Calculated properties

We ran r²SCAN on Zn₂C₃ in C2/m, monoclinic and found that its ΔEf is 0.5 eV per atom.
We ran vdW-DF3-opt1 on A15 PtTi₃ (remark: doubtful: it includes the strain energy of another functional's geometry) and found that its ΔEf is -0.7 eV per atom.
When rock-salt RbF in Fm-3m is calculated with r²SCAN, the ΔEf is -2.9 eV per atom. In experiments on it, the formation enthalpy is -549 kJ/mol, or -2.85 eV/atom (298 K).
We ran RPA@r²SCAN on SnTiSr₂O₆ in Fm-3m, cubic and found that its ΔEf is -3.0 eV per atom.
When Hf2ZrAuN in P4/mmm is calculated with r²SCAN, the ΔEf is -1.0 eV per atom.
We ran r²SCAN on AlGa₃La₃ in C2/m, monoclinic and found that its ΔEf is -0.7 eV per atom.
When Ru₄FeTa₅ in P4/mmm, tetragonal is calculated with r²SCAN, the ΔEf is -0.3 eV per atom.
We ran r²SCAN on W₅V₄Ti in P4/mmm, tetragonal and found that its ΔEf is 0.0 eV per atom.